Ni2MnCl6 (space group C2/m) was studied in r2SCAN+U+rVV10, where its E_above_hull equals 9 meV per atom and its crystallographic density Dx equals 3.39 g/cm3. InAl2NP2 (space group Cm) was studied in PBEsol, where its minimum optical phonon frequency ω_min at the Γ point (imaginary modes negative) equals 89.42 1/cm. P on Ge's site in Ge3Si13 (space group P1) (site 1a at 0 0 0) was studied in HSE06 (remark: further charges may be stable), where its charge-state transition level (+/0) referenced to the VBM equals 1.08 eV and its charge-state transition level (+/0) under the CBM equals 0.03 eV. Within r2SCAN shifted to the HSE06 gap, Li2CuSbS4 (space group I-42m) is found to have a refractive index extrapolated to infinite wavelength of 2.51, an optical dielectric constant of 6.31, an index of refraction at 589 nm of 3.27, a double refraction at long wavelengths of 0.244, a 589 nm birefringence of 0.774 and a lowest photon energy with direct absorption coefficient α_dir ≥ 1 μm⁻¹ of 2.03 eV. Zn2OS (space group I-42d) was studied in r2SCAN, where its Frohlich constant for electrons equals 0.616, its binding energy of the electron polaron equals 34 meV, its polaron mass for electrons equals 0.21 m₀, its Fröhlich polaron coupling constant for holes equals 1.61, its hole polaron binding energy equals 91 meV and its average LO phonon energy equals 55 meV. C16H13FO3S (space group P-1) was studied in HSE06, where its computed bandgap energy equals 4.25 eV. Within r2SCAN, TiIrAu (space group C2/m) is found to have an atomic volume of 15.8 Å3/atom. Within r2SCAN, V2Ni3Pd3 (space group Pmmm) ((1+1) SL) is found to have a crystallographic density Dx of 9.724 g/cm3, an average nearest-neighbour interatomic distance of 2.561 Å, a lattice constant a of 3.633 Å, a b of 3.712 Å, a unit cell dimension c of 7.561 Å and an average distance between Ni and its 12 nearest neighbours of 2.607 Å. Within r2SCAN, Ni2Al (space group Pnma) is found to have a R(450 nm) of 44 %, a R(550 nm) of 54 %, a R(633 nm) of 59 % and a R(650 nm) of 59 %. Within r2SCAN, ordered Ni2Ge0.5Si0.5 (space group Pnma) is found to have a plasma frequency of 2.87 eV, a Fermi-surface rms average of vF of 4.07 ×10⁵ m/s, a product of electrical resistivity ρ and carrier mean free path λ of 26.2 ×10⁻¹⁶ Ω m², a minimum plasma frequency of 2.65 eV, a maximum plasma frequency of 3.05 eV and a product of resistivity and electron mean free path along the most favourable axis of 23.3 ×10⁻¹⁶ Ω m². C20H16Cl2O4S2 (space group P-1) was studied in HSE06, where its computed bandgap energy equals 4.14 eV. A H interstitial (H_i) in KBaYSi2O7 (space group P21/c) (optimal growth conditions for forming the defect) was studied in r2SCAN with HSE06 band edges, where its defect formation energy of the +1 charge state for EF at the valence band edge equals -1.67 eV, its defect formation energy of the 0 charge state for EF at the valence band edge equals 3.05 eV and its defect formation energy of the -1 charge state for EF at the valence band edge equals 6.26 eV. AuCrS4 (space group P2/m) was studied in r2SCAN + SOC, where its magnetic anisotropy constant K equals 0.12 MJ/m³ and its magnetic anisotropy ΔE equals 0.090 meV per magnetic atom. Within LDA, MoSeTe (space group R3m) (+1.5% (0001) biaxial strain) is found to have a computed bandgap energy of 0.60 eV. Within r2SCAN, zinc blende BeS is found to have a G-modulus of 70 GPa and a tensile modulus of 169 GPa. The (110) surface of Ni2CuSn (space group Fm-3m) was studied in RPBE, where its hydrogen adsorption energy calculated with the RPBE functional equals -0.36 eV. Nb15W (space group Cmmm) was studied in r2SCAN, where its average atomic basin volume of niobium from Bader analysis equals 17.6 Å³ and its average atomic basin volume of tungsten from Bader analysis equals 21.5 Å³. Ta2Ga3Al (space group C2/m) was studied in r2SCAN, where its CIE 1976 lightness equals 78, its a* coordinate in CIELAB color space equals 0.00, its b* (CIELAB color) equals 1 and its colour coordinate C* (CIELAB) equals 1. Within HSE06, Ba2GdO4 (space group I4/mmm) is found to have a computed single-spin-channel band gap of 5.27 eV. Sn incorporated on the Bi sublattice (Sn_Bi) in In4BiTe2 (space group I41/amd) (1-in-4 replacement) was studied in HSE06 (remark: doubtful: it includes the strain energy of another functional's geometry), where its substitution energy equals 0.13 eV. The (111) surface plane of Cu3Au-type HfIr3 (outermost layer HfIr3, subsurface HfIr3) was studied in r2SCAN, where its workfunction equals 4.79 eV. Within HSE06, CuZnGaS3 (space group Cm) is found to have a computed bandgap energy of 1.77 eV. La2CuAl (space group P21/m) was studied in r2SCAN, where its enthalpy of formation equals -0.29 eV/atom. Within r2SCAN, Ba2Zn2As2O (space group P63/mmc) is found to have a band gap Eg neglecting spin-orbit coupling (r2SCAN) of 0.86 eV. Within PBEsol, the (10-10) surface plane of LiTbSe2 (space group R-3m) (d_slab = 4.7 Å) is found to have a largest on-site spin moment of 5.913 μB. Within r2SCAN+rVV10, the interface between NiAl(110) and AlF3(10−10) is found to have a film–substrate separation of 2.49 Å. Within r2SCAN, Y3PtAl3Sn2 (space group P-62m) is found to have an unscreened Drude plasma energy of 3.30 eV, a minimum unscreened plasma energy over polarizations of 2.73 eV, a lowest plasmon frequency of 14.37 eV, a solar absorptance of an opaque sample of 50 %, a visible light transmittance of a 10 nm film of 21 % and a spectral extent of optical hyperbolicity of 0.00 eV. Within r2SCAN, Fe7Ni2 (space group P-3m1) is found to have a crystallographic density Dx of 8.08 g/cm3, a signed distance to the hull of all other phases (positive above) of 24 meV per atom, a cohesive energy of the solid of 4.70 eV/atom and a DOS at EF of 0.58 per eV per atom. Within HSE06, TlGaCl4 (space group Pnma) is found to have a computed bandgap energy of 5.43 eV. Within r2SCAN, CuBO2 (space group I-42d) is found to have an optical dielectric constant of 4.32, an ε_ion of 6.02, a refractive index n of 2.08, a birefringence Δn of 0.013, a reflectivity below the band gap of 0.123 and an electronic polarizability of 4.02 Å³ per formula unit. Within r2SCAN + SOC, Rb3NbPoSe3 (space group R3m) is found to have a valence-band spin splitting of 0.00 meV, a spin splitting of the conduction band of 1 meV and a spin-splitting strength α in the conduction band of 0.06 eV Å. Within r2SCAN, TiPt9Zn2 (space group P4/mmm) is found to have an average atomic basin volume of titanium from Bader analysis of 8.6 Å³, an average atomic basin volume of platinum from Bader analysis of 16.6 Å³ and an average atomic basin volume of zinc from Bader analysis of 9.9 Å³.